r2SCAN predicts that PtGe4 (Ccce) has a net magnetic moment of 0.00 μB/formula unit.